Sr3Al2ZrO8 in P-3m1, No. 164 by r²SCAN => conduction-band density-of-states effective mass 0.59 m0, conduction band effective density of states N_c at 300 K 1.1e+19 per cm³, energy distance from the lowest conduction band to the next 0.27 eV, effective mass (holes) 6.0 m0, m_dh* 8.0 m0, N_v at 300 K 5.7e+20 per cm³
Bi3InSn2Se8 in C2/m, No. 12, CB electrons by r2SCAN with spin–orbit coupling (remark: The undoped crystal's own electrons and holes change the coefficient by 10 μV/K or more up to 10¹⁹ per cm³ at 300 K, up to 10¹⁹ at 600 K and up to 10²⁰ at 900 K, and the second set's often at heavier doping and lower temperature too. Those values hang on the gap, and on giving electrons and holes the same relaxation time. r2SCAN usually makes a gap too narrow. HSE06 gives these bands a gap of 0.08 eV) => thermoelectric power (TEP) at 600 K with doping of 1e+19 per cubic centimetre -71 uV/K, thermoelectric power (TEP) at 600 K with doping of 1e+20 per cubic centimetre -58 uV/K